DFT results

Q: What does r²SCAN+U+rVV10 give for Mn2I3Br (space group P3m1)?
A: The formation energy is -0.9 eV per atom.